Crystal  Symmetry  Functional  Result
monoclinic AlPSe  No. 12  r2SCAN+rVV10  bulk modulus 23 GPa
brownmillerite In₂Sr₂O₅ (010) surface  No. 46  DFT-r2SCAN  surface ionization energy 5.7 eV